Simulation summary

Formula, Symmetry, Method, Remark, Result
CsKSnCl6, F-43m, MACE-MPA-0 (machine-learned potential), -, volume of the conventional unit cell (Z = 4) 1161 Å³
Cs₂CuTe₂, "C2/m, #12", MACE-MPA-0 (machine-learned potential), -, volume of the conventional unit cell (10 atoms) 399.3 Å³
AgAl₃, "I4/mmm, #139", r2SCAN meta-GGA, -, volume of the conventional unit cell 132.0 Å³; number of atoms in the cell 8; volume per atom 16.50 Å³
Ta₃SiN₄, "Pm3̄m, #221", r2SCAN meta-GGA, -, volume of the conventional unit cell 84.72 Å³; number of atoms in the cell 8; volume per atom 10.59 Å³
cesium lead iodide, "Cmcm, #63", r2SCAN meta-GGA, -, volume of the conventional unit cell (Z = 4) 939.6 Å³
Ta4Si, P-1, r2SCAN meta-GGA, -, volume of the conventional unit cell (Z = 16) 1386 Å³; volume per atom 17.33 Å³
Ta9Co2S6, P-62m, DFT (PBE), -, volume of the conventional unit cell (Z = 1) 306.1 Å³
ordered InAs₀.₂₅Sb₀.₇₅, "R3m, #160", PET-OMAD-S (machine-learned potential), -, "volume of the conventional unit cell (hexagonal axes, 24 atoms) 791.4 Å³; volume per atom 32.97 Å³"
SrCuInS₃, "Cmcm, #63", r2SCAN meta-GGA, -, volume of the conventional unit cell 500.5 Å³; number of formula units Z 4
LuBi₃O₆, "R3, #146", r²SCAN+D4, -, "volume of the conventional unit cell (hexagonal axes, 30 atoms) 462.6 Å³"
HfZrTaTe₂Se₄, "Cm, #8", rVV10, -, volume of the conventional unit cell (18 atoms) 485.2 Å³
InAl3, Pmmm, PET-OMat-S (machine-learned potential), -, volume of the conventional unit cell (4 atoms) 77.98 Å³
Na₅Al₃Cr₂O₁₀, "P1̄, #2", r²SCAN+U, -, volume of the conventional unit cell 194.2 Å³; number of formula units Z 1
NaCuHgGeS4, C2, PET-MAD-S 1.6 (machine-learned potential), -, volume of the conventional unit cell (Z = 2) 356.6 Å³
K₂H₆GeO₆, "R3̄, #148", DFT (PBEsol), -, "volume of the conventional unit cell (hexagonal axes, Z = 3) 425.4 Å³"
orthorhombic potassium magnesium chloride, -, r2SCAN meta-GGA, -, volume of the conventional unit cell (20 atoms) 481.8 Å³
UPtAs, P-3m1, r2SCAN meta-GGA, -, volume of the conventional unit cell 126.5 Å³; number of atoms in the cell 6
Li7Ni3O10, C2/m, r²SCAN+U, -, volume of the conventional unit cell (40 atoms) 315.6 Å³; volume per atom 7.890 Å³
LiBePO4, Pna21, r2SCAN meta-GGA, -, volume of the conventional unit cell (Z = 4) 277.5 Å³
CaAgP₃O₉, "P1̄, #2", r2SCAN meta-GGA, -, volume of the conventional unit cell 355.9 Å³; number of formula units Z 2
YCu₃As₂, "P3̄m1, #164", HSE06 hybrid DFT, -, volume of the conventional unit cell 98.56 Å³; number of atoms in the cell 6
Sc₅InN₆, "C2/m, #12", r2SCAN meta-GGA, -, volume of the conventional unit cell 278.2 Å³; number of atoms in the cell 24
Cu₃PSeS₃, "Pc, #7", r²SCAN+rVV10, -, volume of the conventional unit cell 282.9 Å³; number of formula units Z 2
zirconium, "Ibam, #72", EAM (force field), doubtful: it relaxed to a cell whose proportions differ from the given one's by over 8%, volume of the conventional unit cell (12 atoms) 285.3 Å³